Simulation summary

DFT-r2SCAN predicts that tetragonal GeNa₂NpO₆ (P4₂/m, tetragonal) (remark: has imaginary modes) has a most imaginary phonon frequency of -39 cm-1, a highest phonon frequency of 909 cm-1 and a highest longitudinal phonon frequency at gamma of 906 cm-1.
r2SCAN+U gives orthorhombic F₅InMn (Immm, orthorhombic) (remark: has imaginary modes) a most imaginary phonon frequency of -126 cm-1, a highest phonon frequency of 699 cm-1 and a highest longitudinal phonon frequency at gamma of 699 cm-1.
DFT-r2SCAN predicts that tetragonal CuO₄Y₂ (I4/mmm, tetragonal) (remark: has imaginary modes) has a most imaginary phonon frequency of -161 cm-1, a highest phonon frequency of 657 cm-1 and a highest longitudinal phonon frequency at gamma of 657 cm-1.
r2SCAN+rVV10 predicts that orthorhombic O₆Pb₃Ti (Cmc2₁, orthorhombic) (remark: has imaginary modes) has a most imaginary phonon frequency of -69 cm-1, a highest phonon frequency of 827 cm-1 and a highest longitudinal phonon frequency at gamma of 827 cm-1.